Computed values

1. Sr$_{2}$PtAu$_{3}$Sn$_{4}$ (P$\bar{4}$m2): r2SCAN energy above the ground-state hull 35 meV atom⁻¹, atomization energy per atom 3.89 eV per atom, Fermi-level density of states 0.44 per eV per atom, bare Sommerfeld coefficient 10.3 mJ/(mol K²), mass per unit volume 9.64 g cm⁻³, heat of formation with spin-orbit effects included -0.632 eV per atom